tetragonal AgCuBi intermetallic (I4/mmm, No. 139) / DFT (LDA) / cell volume V 230.0 Å³ / number of formula units Z 4
hexagonal Os$_3$Ir$_2$Cu$_3$ intermetallic (P$\bar{6}$m2, No. 187) / DFT-r2SCAN / unit cell volume 107.0 Å³ / number of formula units Z 1
monoclinic Os$_2$Ca$_2$Ge$_2$C (C2/m, No. 12) / HSE12s / cell volume (Z = 2) 252.5 Å³
TlS (I4/mcm) / DFT-PBE / cell volume 821.3 Å³ / number of formula units Z 16